Crystal; Space group; Theory; Result
Cs₃TlV₂O₈; P-3m1, trigonal; r2SCAN; "V–O nearest-neighbor distance 1.66 Å; Tl–O nearest-neighbor distance 2.26 Å; Cs–O nearest-neighbor distance 2.93 Å"
Ta3Nb3Pd2; C2/m; r2SCAN; "Ta–Pd nearest-neighbor distance 2.75 Å; Nb–Pd nearest-neighbor distance 2.76 Å; closest Nb–Nb contact distance 2.77 Å; closest Ta–Ta contact distance 2.79 Å"
Ba₃Sr₂Ag₃; Cmcm, orthorhombic; r2SCAN; "closest Ag–Ag contact distance 2.91 Å; Sr–Ag nearest-neighbor distance 3.33 Å; Ba–Ag nearest-neighbor distance 3.58 Å"
XeF₃; P2₁/c, monoclinic; r2SCAN+rVV10; Xe–F nearest-neighbor distance 1.96 Å
Hf₂ON₂; C2/c, monoclinic; r2SCAN; "Hf–N nearest-neighbor distance 2.04 Å; Hf–O nearest-neighbor distance 2.07 Å"
LiAcCl₄; I4₁/a, tetragonal; r2SCAN+rVV10; "Li–Cl nearest-neighbor distance 2.38 Å; Ac–Cl nearest-neighbor distance 2.96 Å"
Rb2Al2Si3S10; Fdd2; r2SCAN+rVV10; "Si–S nearest-neighbor distance 2.10 Å; Al–S nearest-neighbor distance 2.24 Å; Rb–S nearest-neighbor distance 3.37 Å"
LaCuTe₂; P-42₁m, tetragonal; r2SCAN+rVV10; "Cu–Te nearest-neighbor distance 2.76 Å; La–Te nearest-neighbor distance 3.08 Å"